First-principles data

formula, space group, functional, remark, result
BiAsSe₃, #160, r2SCAN+SOC, "The undoped crystal's own electrons and holes change the coefficient by 10 μV/K or more up to 10¹⁹ per cm³ at 600 K and up to 10²⁰ at 900 K, and the second set's often at heavier doping and lower temperature too. Those values, of which some even have their sign reversed, hang on the gap, and on giving electrons and holes the same relaxation time. r2SCAN usually makes a gap too narrow. HSE06 gives these bands a gap of 0.46 eV", undoped Seebeck coefficient with scattering by density of states (300 K) -479 μV/K; undoped Seebeck coefficient with scattering by density of states (600 K) -279 μV/K; undoped Seebeck coefficient with scattering by density of states (900 K) -191 μV/K
Ba₂Sb₂O₂Se₃, #12, r2SCAN+SOC, "The undoped crystal's own electrons and holes change the coefficient by 10 μV/K or more up to 10¹⁸ per cm³ at 900 K, and the second set's often at heavier doping and lower temperature too. Those values hang on the gap, and on giving electrons and holes the same relaxation time. r2SCAN usually makes a gap too narrow. HSE06 gives these bands a gap of 1.39 eV", undoped Seebeck coefficient with scattering by density of states (600 K) 346 μV/K; undoped Seebeck coefficient with scattering by density of states (900 K) 109 μV/K
Ba6Ge2NF, P21/c, r2SCAN+SOC, "The undoped crystal's own electrons and holes change the coefficient by 10 μV/K or more up to 10¹⁸ per cm³ at 600 K and up to 10¹⁹ at 900 K, and the second set's often at heavier doping and lower temperature too. Those values hang on the gap, and on giving electrons and holes the same relaxation time. r2SCAN usually makes a gap too narrow. HSE06 gives these bands a gap of 0.78 eV", undoped Seebeck coefficient with scattering by density of states (300 K) -852 μV/K; undoped Seebeck coefficient with scattering by density of states (600 K) -438 μV/K; undoped Seebeck coefficient with scattering by density of states (900 K) -283 μV/K
lanthanum selenide (LaSe₂), #14, HSE06+SOC, -, undoped Seebeck coefficient with scattering by density of states (600 K) -391 μV/K; undoped Seebeck coefficient with scattering by density of states (900 K) -241 μV/K
Ba4Bi2O, I4mm, r2SCAN+SOC, "The undoped crystal's own electrons and holes change the coefficient by 10 μV/K or more up to 10¹⁸ per cm³ at 600 K and up to 10¹⁹ at 900 K, and the second set's often at heavier doping and lower temperature too. Those values hang on the gap, and on giving electrons and holes the same relaxation time. r2SCAN usually makes a gap too narrow. HSE06 gives these bands a gap of 0.49 eV", undoped Seebeck coefficient with scattering by density of states (900 K) 17 μV/K
VAg₅S₄F₂, #38, r2SCAN+SOC, "The undoped crystal's own electrons and holes change the coefficient by 10 μV/K or more up to 10¹⁹ per cm³ at 600 K and up to 10²⁰ at 900 K, and the second set's often at heavier doping and lower temperature too. Those values hang on the gap, and on giving electrons and holes the same relaxation time. r2SCAN usually makes a gap too narrow. HSE06 gives these bands a gap of 1.10 eV", undoped Seebeck coefficient with scattering by density of states (300 K) -554 μV/K; undoped Seebeck coefficient with scattering by density of states (600 K) -287 μV/K; undoped Seebeck coefficient with scattering by density of states (900 K) -191 μV/K
2H-NbLiS₂, -, HSE06+SOC, -, undoped Seebeck coefficient with scattering by density of states (600 K) 776 μV/K; undoped Seebeck coefficient with scattering by density of states (900 K) 543 μV/K